Computed values

Within r2SCAN+D4, Cu2SO4 (P-421c, tetragonal) is found to have a magnetization M of 0.00 μB/atom. Within PET-OMat-S+D3(BJ) (machine-learned potential), an isolated sheet of HfSn2S6 (C2/m, monoclinic) (1L) is found to have a cleavage energy Ecl of 0.33 J/m². HfMoN2 (P-6m2) (-1% uniaxial strain along [1-100]) was studied in MACE-MPA-0 (machine-learned potential), where its atomic volume equals 11.0 Å3/atom. Within PBEsol, cubic K3Bi is found to have a lowest zone-center optical phonon frequency (negative if imaginary) of 53.97 cm^-1. Within PBEsol+DMFT at 600 K, BaMnO2 (P3121) (double counting: following, kelvin: 600) is found to have a relative DMFT spectral weight of the magnetic ions at the poorer gap edge (taken as 0 for no gap or a gap set by a wide band) of 2 % and an average long-lived magnetic moment of the Mn atoms from DMFT of 4.7 μB. BaSiF6 (R-3, rhombohedral) was studied in r²SCAN, where its formation energy equals -3.84 eV atom⁻¹. In the lab, BaSiF6 (R-3m) shows a formation enthalpy of -2952 kJ/mol, or -3.824 eV/atom. Within r2SCAN+rVV10, BaS2O3 (P21/m) is found to have a crystal density of 3.71 g/cm3, a decomposition energy (negative if stable) of 150 meV atom⁻¹ and a cohesion energy of 4.78 eV atom⁻¹. Within PBEsol, Y2PS (P4/mmm, tetragonal) (remark: doubtful) is found to have an alloy formation enthalpy from the Fm-3m parent compounds YS and YP of -57.50 meV atom⁻¹.